Computed values

When cubic AlAs(110) covered by orthorhombic Sr₂In₂O₅(100) is calculated with r²SCAN+rVV10, the d_min (film–substrate) is 1.67 Å. We ran r²SCAN+rVV10 on Fm-3m Ag(111) on R-3m SnSb2Te4(0001) and found that its d_min (film–substrate) is 2.77 Å and its interfacial dipole energy is 0.196 eV. We ran r²SCAN+rVV10 on P63/mmc Ti3AlC2(0001) on R-3c LaAlO3(0001) and found that its d_min (film–substrate) is 1.96 Å and its interfacial dipole energy is 2.04 eV. We ran r²SCAN+rVV10 on orthorhombic In₄Te₃(010) covered by cubic Al(100) and found that its d_min (film–substrate) is 2.79 Å and its interfacial dipole energy is -0.17 eV. We ran r²SCAN+rVV10 on triclinic HfZrO₄(001) [baddeleyite (001)] covered by orthorhombic Nb₂B₃(010) and found that its d_min (film–substrate) is 1.98 Å and its interfacial dipole energy is -0.42 eV. When cubic PaN(100) covered by tetragonal NbP(001) is calculated with r²SCAN+rVV10, the d_min (film–substrate) is 2.23 Å. We ran r²SCAN+rVV10 on SiO₂(001) (P4₁2₁2) covered by cubic InP(110), lattice match 3 and found that its d_min (film–substrate) is 2.08 Å and its interfacial dipole energy is -2.46 eV. When cubic BN(110) covered by cubic Al(100) is calculated with r²SCAN+rVV10, the d_min (film–substrate) is 1.92 Å and the interfacial dipole energy is -1.03 eV. We ran r²SCAN+rVV10 on cubic La₂Hf₂O₇(110) covered by cubic Ir(110) and found that its d_min (film–substrate) is 2.01 Å and its interfacial dipole energy is 1.80 eV. When cubic Lu₂O₃(100) covered by cubic TaC(100) is calculated with r²SCAN+rVV10, the d_min (film–substrate) is 1.91 Å and the interfacial dipole energy is -0.186 eV. When cubic OsSi(100) covered by tetragonal Mo₅Si₃(100) is calculated with r²SCAN+rVV10, the d_min (film–substrate) is 2.43 Å and the interfacial dipole energy is -0.65 eV. We ran r²SCAN+rVV10 on tetragonal SrCu₂O₂(100) covered by hexagonal Ti₂AlC(0001) and found that its d_min (film–substrate) is 1.98 Å and its interfacial dipole energy is 2.17 eV. When hexagonal BaAgSb(112̄0) covered by TaN(112̄0) (P6̄2m) is calculated with r²SCAN+rVV10, the d_min (film–substrate) is 2.17 Å. We ran r²SCAN+rVV10 on Fm-3m Th(111) on P-3m1 HfS2(0001) and found that its d_min (film–substrate) is 2.89 Å and its interfacial dipole energy is -1.64 eV. We ran r²SCAN+rVV10 on cubic SnTe(111) covered by rhombohedral Ti₂O₃(0001) and found that its d_min (film–substrate) is 2.78 Å. When cubic Cu(111) covered by tetragonal TaAs(001), lattice match 4 is calculated with r²SCAN+rVV10, the d_min (film–substrate) is 2.47 Å and the contact potential difference (CPD) is -0.550 eV. When I4/mcm W5Si3(100) on Fm-3m PbSe(100) is calculated with r²SCAN+rVV10, the d_min (film–substrate) is 2.51 Å. We ran r²SCAN+rVV10 on monoclinic Lu₂WO₆(101) covered by orthorhombic ZrSi₂(010) and found that its d_min (film–substrate) is 2.00 Å and its interfacial dipole energy is -0.48 eV. When cubic CeO₂(110) covered by cubic YP(100) is calculated with r²SCAN+rVV10, the d_min (film–substrate) is 2.18 Å and the interfacial dipole energy is 0.66 eV. When hexagonal GaN(112̄0) covered by cubic Cs(110) is calculated with r²SCAN+rVV10, the d_min (film–substrate) is 2.91 Å and the interfacial dipole energy is -1.74 eV. We ran r²SCAN+rVV10 on trigonal Pr₂O₂S(0001) covered by hexagonal Ta₂GaC(0001) and found that its d_min (film–substrate) is 2.10 Å and its interfacial dipole energy is 2.73 eV. We ran r²SCAN+rVV10 on Cmcm YSi(001) on P-31m SrSb2O6(10-12) and found that its d_min (film–substrate) is 1.74 Å and its interfacial dipole energy is -0.96 eV. When cubic SrTiO₃(100) covered by cubic TaIr₃(100) is calculated with r²SCAN+rVV10, the d_min (film–substrate) is 2.07 Å and the interfacial dipole energy is 0.934 eV. We ran r²SCAN+rVV10 on monoclinic ZrO₂(110) covered by hexagonal Ti(101̄0) and found that its d_min (film–substrate) is 2.06 Å and its interfacial dipole energy is 0.882 eV.